Calculated properties

K2Ga3 (#139) by r2SCAN+rVV10 -> bulk elastic modulus 28 GPa
Be2PN3 (#9) by GGA-PBE -> bulk elastic modulus 217 GPa
MgPtGe (#62), non-spin-polarized by r²SCAN -> bulk elastic modulus 116 GPa
LaCeTeF4 (#186) by r2SCAN+U -> bulk elastic modulus 93 GPa
Hf2Ni (#70) by GGA-PBE -> bulk elastic modulus 133 GPa
Ba2ZnN2 (#139) by GGA-PBEsol -> bulk elastic modulus 60 GPa
Rb2BaSnPo4 (I-42m) by r2SCAN+rVV10 -> bulk elastic modulus 17 GPa
Al3PAs2 (P3m1) by PET-OMat-S+D3(BJ) (machine-learned potential) -> bulk elastic modulus 78 GPa
In (I4/mmm) by GGA-PBE -> bulk elastic modulus 35 GPa; vs measured: bulk modulus 41.1 GPa (300 K)
half-Heusler ScPdSb by GGA-PBEsol -> bulk elastic modulus 112 GPa
HfMoSi4 (#123) by MACE-MPA-0 (machine-learned potential) -> bulk elastic modulus 179 GPa
YAc2CoO6 (#148) by r2SCAN+U -> bulk elastic modulus 163 GPa
Gd2ScH3S3 (P-6m2) by r²SCAN -> bulk elastic modulus 97 GPa
CaPt5 (#191) by PET-OMAD-S (machine-learned potential) -> bulk elastic modulus 186 GPa
YCoH6 (#166) by r²SCAN -> bulk elastic modulus 87 GPa
PdSbO4 (#109) by r²SCAN -> bulk elastic modulus 195 GPa
TaWC (#156) by GGA-PBEsol -> bulk elastic modulus 301 GPa
BaLu3ZrN5 (P21/m) by r²SCAN -> bulk elastic modulus 160 GPa
MoZr2C2N (#156) by r²SCAN -> bulk elastic modulus 260 GPa
SrAgTeF (P4/nmm) by GGA-PBEsol -> bulk elastic modulus 54 GPa
NiRuAl2 (Fm-3m) by GGA-PBEsol -> bulk elastic modulus 196 GPa
TaCoB2 (#62) by GGA-PBE -> bulk elastic modulus 295 GPa
WRh3 (#194) by r²SCAN -> bulk elastic modulus 313 GPa
ScRe (#221) by r²SCAN -> bulk elastic modulus 160 GPa